Ba1 Ga12 O19 in P6_3mc, no. 186 was studied in DFT-r2SCAN, where its phonon cutoff frequency equals 758 cm-1, its average phonon frequency equals 377 cm-1, its Debye characteristic temperature from the first moment of the phonon spectrum equals 722 K, its widest phononic band gap equals 11 cm-1, its energy of zero-point lattice vibrations equals 70.0 meV per atom and its specific heat capacity at constant volume c_V (T = 298 K) equals 0.467 J/(g K).

Ag2 F8 In1 Ni1 in P2/m, no. 10 was studied in r2SCAN+U (remark: may be too low, without LO-TO splitting), where its phonon cutoff frequency equals 484 cm-1.

La3Ga5SiO14 in P3 was studied in DFT-r2SCAN, where its phonon cutoff frequency equals 989 cm-1, its maximum longitudinal phonon frequency at the Gamma point equals 983 cm-1, its average phonon frequency equals 366 cm-1, its Debye characteristic temperature from the first moment of the phonon spectrum equals 701 K, its widest phononic band gap equals 99 cm-1 and its energy of zero-point lattice vibrations equals 68.0 meV per atom.

Within DFT-r2SCAN, Cu2 Ge2 Sr1 in I4/mmm, no. 139 is found to have a phonon cutoff frequency of 210 cm-1, an average phonon frequency of 140 cm-1, a Debye characteristic temperature from the first moment of the phonon spectrum of 268 K, a widest phononic band gap of 7 cm-1, an energy of zero-point lattice vibrations of 26.0 meV per atom and a specific heat capacity at constant volume c_V (T = 298 K) of 0.332 J/(g K).